First-principles data

- O3 W1 (P212121), Nb on the W site (Nb_W), 1-in-8 replacement: DFT-r2SCAN ΔE_sub 0.46 eV
- C1 N3 Ti2 V2 (Imm2): DFT-r2SCAN volume per atom 9.2 Å³/atom